Simulation summary

Calculations on Sc2AuZn (space group Fm-3m) with r²SCAN yield a density of states at the Fermi level of 0.61 per eV per atom.
Calculations on SrCuAu (space group P-6m2) with r²SCAN yield a λ at the reflectance dip of 500 nm and a minimum reflectance of the dip of 43 %.
Calculations on YbWO4 (space group Cmmm) with PET-OMat-S (machine-learned potential) yield a lowest optical phonon frequency at Γ (imaginary shown as negative) of 52.24 cm⁻¹.
With r²SCAN, we obtain for the (001) BaMg11Al surface (space group C2/m, No. 12) a specific surface energy of 0.75 J/m².